DFT results

MnReI₆ [P3̄1m, No. 162] / r²SCAN+U+rVV10 / total magnetic moment 0.00 μB per formula unit
Na₂SrCoO₄ [I4̄, No. 82] / r²SCAN+U / total magnetic moment 0.00 μB per formula unit
CsGaRhRuO₆ [C222₁, No. 20] / r²SCAN+rVV10 / total magnetic moment 0.00 μB per formula unit
BiZr₇W₁₆O₆₄ [P1, No. 1] / r2SCAN meta-GGA / total magnetic moment 0.00 μB per formula unit
triiron tetraselenide [C2/m, No. 12] / r2SCAN meta-GGA / total magnetic moment 0.00 μB per formula unit
K3DyNb2O8 [P-3m1] / r2SCAN meta-GGA (remark: 4f moments left out) / total magnetic moment 0.00 μB per formula unit
Hg₃Zn₂Be₅Te₁₀ [I4̄2d, No. 122] / r2SCAN meta-GGA / total magnetic moment 0.00 μB per formula unit
PuFeH₅ [Immm, No. 71] / r2SCAN meta-GGA / total magnetic moment 4.38 μB per formula unit
RbCdVF₆ [Imma, No. 74] / PBE+U / total magnetic moment 0.00 μB per formula unit
MnWO4 [P2/c] / r²SCAN0 (remark: in its own antiferromagnetic order) / total magnetic moment 0.00 μB per formula unit
BaErCuS₃ [Cmcm, No. 63] / r2SCAN meta-GGA (remark: 4f moments left out) / total magnetic moment 0.00 μB per formula unit
BaSrBiFeO6 [F-43m] / r²SCAN+U / total magnetic moment 0.00 μB per formula unit